formula	space group	functional	result
Bi3O4Cl	C2/c	r2SCANh	cell volume 608.3 Å³; number of formula units Z 4; volume per atom 19.01 Å³
ScPb2TaO6	P4/mbm	HSE06	conventional cell volume 267.3 Å³; number of atoms in the cell 20